First-principles data

Compound  Symmetry  Case  Functional  Remark  Result
Au2Tl2P2Se6  C2/m  -  r2SCAN+rVV10  -  second-order elastic constant C46 3.2 GPa
GeS2O6 (010) surface  P21/c  terminated by O over O, S, O and Ge  r2SCAN meta-GGA  -  theoretical surface band gap 2.65 eV
SnGeSi4  Cm  -  DFT (PBEsol)  doubtful: the gap is so narrow that the bands may be inverted  me* 0.26 m₀
ordered Mg0.75Cd0.25Te  P-43m  tellurium vacancy (V_Te)  r2SCAN+rVV10 with HSE06 band edges  -  number of unpaired electrons in the +2 charge state 0.00; number of unpaired electrons in the 0 charge state 0.00; number of unpaired electrons in the -1 charge state 1
Cd2SrCs2O4  C2/m  -  r2SCAN meta-GGA  -  formation energy from the elements -1.64 eV per atom
Li(N2H4)2(BH4)  Pca21  -  r2SCAN+rVV10  -  ΔE_hull 223 meV atom⁻¹; atomization energy per atom 3.30 eV per atom; mass density 1.03 g cm⁻³
Y2Au2Sn  P42/mnm  -  r2SCAN meta-GGA  -  mean atomic volume 23.4 A^3/atom
Ag5SbS4Br2  Amm2  -  r2SCAN shifted to the HSE06 gap  -  theoretical absorption threshold measured from the band-gap energy 0.15 eV; direct absorption edge (α = 10 μm⁻¹) 2.43 eV; α_direct at λ = 589 nm 5.2 per μm; η_max of an ideal 0.5 μm thick solar cell (direct transitions only) 24.2 %
PuPb2NaCl8  P2/m  -  r2SCAN+U  -  average Na Bader charge 0.90 e; average Pb Bader charge 1.36 e; average Pu Bader charge 2.08 e; average Cl Bader charge -0.71 e
Au4Pd4Ta  I4/mmm  -  r2SCAN meta-GGA  -  second-order elastic constant C11 223 GPa; second-order elastic constant C12 133 GPa; second-order elastic constant C13 162 GPa; second-order elastic constant C33 245 GPa; second-order elastic constant C44 77.3 GPa; second-order elastic constant C66 47.2 GPa
ordered BaMg0.75Zn0.25  P4/mmm  -  r2SCAN meta-GGA  metallic, and in good metals electrons carry most of the heat  Pugh's ratio B/G 1.49; compressional wave velocity 3.07 km/s; shear wave velocity 1.83 km/s; Debye-averaged speed of sound 2.02 km/s; Debye temperature 176 K; lower limit of lattice thermal conductivity 0.32 W/(m K)
InCu3Se4 (100) surface  I-42m  14.0 Å film  SevenNet-0 (machine-learned potential)  -  γ_surf 0.53 J/m^2
AlIrO4  Pmmn  -  r2SCAN meta-GGA  -  mean atomic volume 9.8 A^3/atom
ZnO(10-10) (P63mc)/Zn2PN3(100) (Cmc21)  -  -  r2SCAN+rVV10 with HSE06 band edges  -  band offset VBM(ZnO) − VBM(Zn2PN3) -0.67 eV; band offset CBM(ZnO) − CBM(Zn2PN3) -2.36 eV
KRb2SbSe4  I-42m  -  r2SCAN+rVV10  -  Rb 4p orbital occupancy per atom 6.0; occupied Rb 4p band center relative to the valence band maximum -10.14 eV; K 3p orbital occupancy per atom 6.0; occupied K 3p band center relative to the valence band maximum -13.00 eV; Sb 5s orbital occupancy per atom 1.4; occupied Sb 5s band center relative to the valence band maximum -9.73 eV
Ga4Cu2PdBa  R-3m  -  r2SCAN meta-GGA  -  worst-axis resistivity scaling figure of merit ρ0 × λ 56.4 ×10⁻¹⁶ Ω m²
AlRb2CsS3  C2/m  -  HSE06 hybrid DFT  -  theoretical bandgap 3.86 eV
Ga7BN8 (010) surface  Cm  terminated by Ga3BN4 over N and, on the other side, terminated by N over Ga4N2  r2SCAN meta-GGA  -  mean surface excess energy per unit area 1.64 J/m^2; unoccupied surface-state position below the conduction band edge 0.17 eV; tensile surface stress averaged over both faces and all in-plane directions -0.6 N/m
KV4O10  Cmcm  -  vdW-DF3-opt2  -  local spin moment on V 0.00 μ_B
SnSr5Te6  C2/m  at 300 K  r2SCAN+rVV10  -  cubic anharmonic force as a percentage of the harmonic force at classical thermal displacements 22; percent 4-phonon contribution to τ⁻¹ of heat-carrying phonons 21
Sn2GeAsP2  Fmm2  -  r2SCAN meta-GGA  -  theoretical bandgap 0.00 eV
KNaGdTaO5  P4/nmm  (100) surface, 5.6 Å film  HISS  -  highest spin moment of any atom 6.903 μ_B
UOBr  R-3m  -  r2SCAN+rVV10  -  real dielectric function ε1(633 nm) 3.4; imaginary part of the dielectric function at 633 nm 4.6
NbSnO4  Cmmm  -  r2SCAN+rVV10  -  highest magnetic moment on any atom 0.35 μ_B; saturation magnetisation μ_0M_s 0.00 T; energy by which FM order is favored over the best competing order -59 meV per magnetic atom